{"formula": "LiPr₂(CN₂)₂F₃", "sg": "C2/c, #15", "xc": "DFT-r2SCAN", "electron Fröhlich coupling constant": 3.69, "conduction-band polaron binding energy [meV]": 207, "conduction-band polaron mass [m0]": 3.2, "average LO phonon energy [meV]": 53}
{"formula": "α-As₂Se₃", "xc": "r²SCAN+rVV10", "average on-site force constant of As [N/m]": 148, "average on-site force constant of Se [N/m]": 112}